Computed values

With r²SCAN, we obtain for BaCaGa$_4$O$_8$ [P$\bar{3}$1m] a strongest infrared line of 537 cm-1, a strongest infrared line's intensity of 2373 km/mol, a total infrared intensity of 7805 km/mol and a highest polar longitudinal frequency of 884 cm-1.